{"compound": "Mg2PtSn", "space_group": "Cmc2_1", "method": "DFT (r2SCAN)", "volume of the conventional unit cell (Z = 4) [Å³]": 319.8, "volume per atom [Å³]": 19.99}
{"compound": "RuCoNiAl3", "space_group": "P4mm", "method": "DFT-PBEsol", "conventional cell volume [Å³]": 72.73, "number of formula units Z": 1}